Calculated properties

Calculations on a (101)-oriented surface of ScSbTe in P4/nmm with r²SCAN+rVV10 yield a work function of 4.91 eV.

Calculations on a (211)-oriented surface of Zr₆CN₂ in P4₂/mnm with r²SCAN yield a work function of 3.16 eV.